Calculated properties

When Ba$_{2}$HgS$_{5}$ (Pnma) is calculated with r²SCAN, the unit cell volume is 909.1 Å³, the number of formula units Z is 4 and the volume per atom is 28.41 Å³.

We ran r²SCAN on Ag2GeO3 (Pmmn) and found that its unit cell volume is 164.7 Å³ and its number of atoms in the cell is 12.

When Tl$_{2}$AgPbBr$_{6}$ (P2$_{1}$/c) is calculated with r²SCAN+rVV10, the unit cell volume is 629.6 Å³, the number of formula units Z is 2 and the volume per atom is 31.48 Å³.

We ran r²SCAN on Ga$_{2}$S$_{3}$ (Cmc2$_{1}$) and found that its unit cell volume is 415.6 Å³ and its number of atoms in the cell is 20.